r²SCAN run on BaCaMg2Au4 (R-3m, rhombohedral) finished: electronic DOS at the Fermi energy = 0.45 per eV per atom
r²SCAN+rVV10 run on BaAgTeSe3 (P21/m, monoclinic) finished: electronic DOS at the Fermi energy = 0.20 per eV per atom